DFT results

| formula | symmetry | theory | result |
|---|---|---|---|
| Ni₉O₁₀ (nickel oxide) | C2/m | PBE+U | volume 10.0 Å³/atom |
| Zn₂SiSe₄ | I4̄ | r²SCAN | formation energy -0.69 eV/atom |
| Ca2CoSn2O7 | P-421m | PBE+U | formation energy -2.23 eV/atom |
| TiNbAl intermetallic | P6₃/mmc | r²SCAN | resistivity at 300 K of a square wire 8 nm wide in r2SCAN 35.0 μΩ cm |